DFT results

Formula  Symmetry  System  Theory  Remark  Result
Ga2SbP  I-42d  P-site C, in the growth that favours it most  r²SCAN with HSE06 band edges  -  formation energy in the 0 charge state with the Fermi level at the valence band maximum 2.03 eV; formation energy in the -1 charge state with the Fermi level at the valence band maximum 2.05 eV
TiS3 (titanium sulfide)  P21/m  S-site Br, site 2e at 0.74 0.25 0.45, in the growth that favours it most  r²SCAN+rVV10 with HSE06 band edges  further charges may be stable  formation energy in the +1 charge state with the Fermi level at the valence band maximum 0.75 eV; formation energy in the 0 charge state with the Fermi level at the valence band maximum 1.75 eV
Ca9CdO10 (calcium cadmium oxide)  C2/m  Ca vacancy, site 2a at 0 0 0, in the growth that favours it most  r²SCAN with HSE06 band edges  -  formation energy in the +2 charge state with the Fermi level at the valence band maximum 3.36 eV; formation energy in the +1 charge state with the Fermi level at the valence band maximum 3.80 eV; formation energy in the -2 charge state with the Fermi level at the valence band maximum 5.74 eV
CdZn4O5 (cadmium zinc oxide)  I-4m2  O-site N, site 4f at 0 0.5 0.06, in the growth that favours it most  r²SCAN with HSE06 band edges  -  formation energy in the +1 charge state with the Fermi level at the valence band maximum 3.01 eV; formation energy in the 0 charge state with the Fermi level at the valence band maximum 2.93 eV; formation energy in the -1 charge state with the Fermi level at the valence band maximum 4.57 eV
Ba2Mg3F10 (barium magnesium fluoride)  C2/m  F self-interstitial, in the growth that favours it most  r²SCAN with HSE06 band edges  -  formation energy in the 0 charge state with the Fermi level at the valence band maximum 2.03 eV; formation energy in the -1 charge state with the Fermi level at the valence band maximum 4.10 eV
V2O5  C2/m  interstitial V, in equilibrium with the phases into which the crystal would decompose  r²SCAN+rVV10 with HSE06 band edges  further charges may be stable  formation energy in the +5 charge state with the Fermi level at the valence band maximum -7.76 eV; formation energy in the +4 charge state with the Fermi level at the valence band maximum -5.68 eV; formation energy in the +3 charge state with the Fermi level at the valence band maximum -4.26 eV; formation energy in the +2 charge state with the Fermi level at the valence band maximum -2.29 eV
HgBeS2 (mercury beryllium sulfide)  Pna21  S-site N, site 4a at 0.11 0.16 0.6, in the growth that favours it most  r²SCAN with HSE06 band edges  -  formation energy in the +1 charge state with the Fermi level at the valence band maximum 2.81 eV; formation energy in the -1 charge state with the Fermi level at the valence band maximum 3.98 eV
Si2Se3S  Cm  F on S's site, in the growth that favours it most  r²SCAN+rVV10 with HSE06 band edges  -  formation energy in the +1 charge state with the Fermi level at the valence band maximum 0.70 eV; formation energy in the 0 charge state with the Fermi level at the valence band maximum 1.71 eV; formation energy in the -1 charge state with the Fermi level at the valence band maximum 3.68 eV
LaAs2 (lanthanum arsenide)  Cc  La vacancy, site 4a at 0.39 0.2 0.21, in the growth that favours it most  r²SCAN with HSE06 band edges  -  formation energy in the -3 charge state with the Fermi level at the valence band maximum 3.80 eV
M-LiTa3O8  -  Li-site Mn, in the growth that favours it most  r²SCAN with HSE06 band edges  further charges may be stable  formation energy in the +5 charge state with the Fermi level at the valence band maximum -9.37 eV; formation energy in the +4 charge state with the Fermi level at the valence band maximum -8.98 eV; formation energy in the +3 charge state with the Fermi level at the valence band maximum -8.67 eV; formation energy in the +2 charge state with the Fermi level at the valence band maximum -6.77 eV; formation energy in the +1 charge state with the Fermi level at the valence band maximum -4.39 eV
BaPd(SO4)2  C2/m  Pd vacancy, in the growth that favours it most  r²SCAN with HSE06 band edges  further charges may be stable  formation energy in the -1 charge state with the Fermi level at the valence band maximum 2.97 eV; formation energy in the -2 charge state with the Fermi level at the valence band maximum 5.67 eV
WMo3Se2S6  P-6m2  S vacancy, site 2g at 0 0 0.31, in the growth that favours it most  r²SCAN+rVV10 with HSE06 band edges  -  formation energy in the 0 charge state with the Fermi level at the valence band maximum 1.80 eV; formation energy in the -1 charge state with the Fermi level at the valence band maximum 2.65 eV; formation energy in the -2 charge state with the Fermi level at the valence band maximum 3.65 eV